Simulation summary

Y2MgPd4Ge3 (P-4m2) / DFT (r2SCAN) / EFG tensor eigenvalue Vzz for Y: 3.26 ×10²¹ V/m² / electric field gradient asymmetry η at the yttrium nucleus: 0.77 / EFG tensor eigenvalue Vzz for Mg: -0.22 ×10²¹ V/m² / electric field gradient asymmetry η at the magnesium nucleus: 0.00 / Mg quadrupolar coupling constant CQ (absolute value): 1.04 MHz / highest-frequency Mg NQR line: 0.312 MHz
TaInI6 (No. 12) / r2SCAN+rVV10 / EFG tensor eigenvalue Vzz for In: 8.93 ×10²¹ V/m² / electric field gradient asymmetry η at the indium nucleus: 0.50 / In quadrupolar coupling constant CQ (absolute value): 167 MHz / highest-frequency In NQR line: 27.2 MHz / EFG tensor eigenvalue Vzz for Ta: 11.3 ×10²¹ V/m² / electric field gradient asymmetry η at the tantalum nucleus: 0.04